Simulation summary

Task: estimate the HSE06 hybrid DFT result for the (10$\bar{1}$0) surface plane of BaMgAu$_2$ (space group R$\bar{3}$m) (8.1 Å thick film) (remark: doubtful: it includes the strain energy of another functional's geometry).
Answer: surface formation energy 0.7 J/m2

Q: What does r2SCAN meta-GGA give for Li$_3$Er$_2$YSe$_6$ (space group C2/m)?
A: The zz component of the Y electric-field-gradient tensor in its principal axis system is 0.57 ×10²¹ V/m² and the EFG asymmetry parameter η at the Y site is 0.12.

Task: estimate the r2SCAN meta-GGA result for YInGa$_2$N$_4$ (space group I$\bar{4}$) (-2.4% (001) biaxial strain).
Answer: lowest optical phonon frequency at Γ (imaginary shown as negative) 144.6 cm^-1, average high-frequency dielectric constant 6.293, direction-averaged n(0) 2.509 and optical anisotropy Δn (n$_e$ − n$_o$) -0.021

Task: estimate the r2SCAN+rVV10 with HSE06 band edges result for substitutional Se on the S site in TiS$_3$ (titanium trisulphide) (space group P2$_1$/m) (2e position (0.62, 0.25, 0.83), grown under conditions most conducive to this defect).
Answer: ΔE$_f$(q = 0) with the Fermi energy at the VBM 0.24 eV

Task: estimate the r2SCAN meta-GGA result for ScTiSi$_2$ (space group Amm2).
Answer: absorption cross section per unit volume of a small sphere in water from 400 to 700 nm 13 μm²/μm³ and absorption cross section per unit volume of a small sphere in water from 700 to 1350 nm 6.1 μm²/μm³

Q: What does HSE06 hybrid DFT give for an O-site vacancy in Sr$_2$GaNbO$_6$ (space group I4/m) (Wyckoff 4e, x = 0, y = 0, z = 0.25) (remark: further charges may be stable)?
A: The transition level (+2/0) above E$_v$ is 3.54 eV, the transition level (+2/0) below E$_c$ is 1.42 eV, the acceptor level (0/-1) above E$_v$ is 4.03 eV, the acceptor level (0/-1) below E$_c$ is 0.93 eV, the double acceptor level (-1/-2) above E$_v$ is 4.48 eV and the double acceptor level (-1/-2) below E$_c$ is 0.47 eV.

Q: What does r2SCAN shifted to the HSE06 gap give for Zr2Pd2AlSb (space group I-42d)?
A: The long-wavelength refractive index is 4.33, the optical dielectric constant is 18.8, the n at 589 nm is 5.15, the birefringence in the long-wavelength limit is 0.028, the birefringence at a wavelength of 589 nm is 0.468 and the photon energy at which the direct absorption coefficient reaches 1 μm⁻¹ is 0.89 eV.

Q: What does GW (G₀W₀@PBEsol) give for InGa$_2$AlAs$_4$ (space group Pmm2)?
A: The calculated E$_{gap}$ is 1.2 eV.